r2SCAN run on Al8SbP7 in F-43m finished: unit-cell volume = 1380 Å³, number of formula units Z = 4
r2SCAN run on coesite (SiO₂) finished: unit-cell volume = 550.1 Å³, number of formula units Z = 16